{"compound": "Ga2CO", "space_group": "R-3m, No. 166", "method": "PBEsol", "volume of the unit cell (hexagonal axes) [Å³]": 264.4, "number of formula units Z": 6}